r2SCAN+U+rVV10 run on TlCuPdCl5 (C2/c) finished: energy above the convex hull = 61 meV atom⁻¹, N(EF) = 0.18 per eV per atom, bare electronic specific heat coefficient γ = 3.52 mJ/(mol K²), theoretical density = 4.71 g cm⁻³, energy of formation including the spin-orbit interaction = -0.748 eV per atom
DFT-r2SCAN run on HfZrPt2 (No. 38) finished: energy above the convex hull = 1 meV atom⁻¹, atomization energy per atom = 7.07 eV per atom, N(EF) = 0.38 per eV per atom, bare electronic specific heat coefficient γ = 3.56 mJ/(mol K²), theoretical density = 14.5 g cm⁻³, energy of formation including the spin-orbit interaction = -1.207 eV per atom